Simulation summary

crystal, space group, system, functional, result, measured
MgMoN2, P63/mmc, "+2% uniaxial strain along [0001], other dimensions held", AM05, lowest optical phonon at the zone centre (negative if imaginary) 114.9 cm⁻¹; mean electronic relative permittivity 11.28; long-wavelength refractive index (mean over directions) 3.358, -
wurtzite BeO, P63mc, -, GGA-PBEsol, lowest optical phonon at the zone centre (negative if imaginary) 323.7 cm⁻¹; mean lattice thermal conductivity at 300 K 369.9 W/(m K); lattice thermal conductivity across the c axis at 300 K 371.5 W/(m K); lattice thermal conductivity along the c axis at 300 K 366.6 W/(m K); mean lattice thermal conductivity at 300 K with a single isotope of each element 377.8 W/(m K), "thermal conductivity = 2.5 W/(cm K) (approximate), thermal conductivity = 370 W/(m K) (bromellite, in the basal plane), thermal conductivity = 260 W/(m K) (ceramic, 293 K)"
ScIr2AuB2, Cmmm, -, GGA-PBEsol, lowest optical phonon at the zone centre (negative if imaginary) -47.64 cm⁻¹, -
Sc₂SSe₂, "Immm, #71", -, GGA-PBEsol, lowest optical phonon at the zone centre (negative if imaginary) 107.7 cm⁻¹, -
YPd, "Cmcm, #63", -1.2% uniaxial strain along [010], MACE-MPA-0 (machine-learned potential), lowest optical phonon at the zone centre (negative if imaginary) 89.16 cm⁻¹, -
In₂Al₃P₂Sb₃, "R3m, #160", -, GGA-PBEsol, lowest optical phonon at the zone centre (negative if imaginary) 28.83 cm⁻¹, -
CoAl (cobalt aluminide), "P2₁3, #198", -, SevenNet-l3i5 (machine-learned potential), lowest optical phonon at the zone centre (negative if imaginary) 154.3 cm⁻¹, -
Au2Mg3, R-3m, on the lattice of Au2Ag3, r²SCAN, lowest optical phonon at the zone centre (negative if imaginary) 27.21 cm⁻¹, -
Ba₃Bi₂, "P3̄m1, #164", -, HSE12s, lowest optical phonon at the zone centre (negative if imaginary) 49.58 cm⁻¹, -
PtNi₃, "R3̄m, #166", +1.5% shear strain between [1-100] and [0001], PET-OMat-S (machine-learned potential), lowest optical phonon at the zone centre (negative if imaginary) 71.12 cm⁻¹, -
Mg₂ZnN₂, "I4/mmm, #139", -, PET-OMat-S (machine-learned potential), lowest optical phonon at the zone centre (negative if imaginary) 156.3 cm⁻¹, -
K2ZnSnSeTe3, Cm, -, MACE-MPA-0 (machine-learned potential), lowest optical phonon at the zone centre (negative if imaginary) 45.10 cm⁻¹, -
In₂PAs, "P3m1, #156", +1.2% biaxial strain in the (0001) plane, r²SCAN, lowest optical phonon at the zone centre (negative if imaginary) 38.95 cm⁻¹, -
HfNi₄Au, "F4̄3m, #216", -, GGA-PBEsol, lowest optical phonon at the zone centre (negative if imaginary) 123.6 cm⁻¹, -
Ga₄BAs₅, "I4̄m2, #119", "+2% uniaxial strain along [100], other dimensions held", CHGNet 0.3.0 (machine-learned potential), lowest optical phonon at the zone centre (negative if imaginary) -73.32 cm⁻¹, -
PbCrF₆, "Fm3̄m, #225", -, MACE-MPA-0 (machine-learned potential), lowest optical phonon at the zone centre (negative if imaginary) 25.69 cm⁻¹, -